Calculated properties

Crystal & Symmetry & System & Functional & Result \\
\hline
SnHfO₃ & R3m & -4.5% biaxial strain parallel to (0001), zero out-of-plane strain & DFT-r2SCAN & theoretical VBM–CBM gap 3.0 eV \\
Ca₄TeSe₃ & R3̄m & - & PET-OMat-S+D3(BJ) (machine-learned potential) & bulk modulus K 49 GPa \\
ScGaO₃ & Pna2₁ & - & DFT-r2SCAN & G 70 GPa; elastic modulus (E) 185 GPa \\
CsKVCl₆ & Cm & - & r2SCAN+U+rVV10 & size of the K NMR quadrupolar coupling CQ 0.607 MHz; position of the highest-frequency peak in the potassium NQR spectrum 0.331 MHz; Vzz at the V nucleus 9.65 ×10²¹ V/m²; V-site field-gradient asymmetry parameter 0.10; size of the V NMR quadrupolar coupling CQ 12.1 MHz; position of the highest-frequency peak in the vanadium NQR spectrum 2.60 MHz \\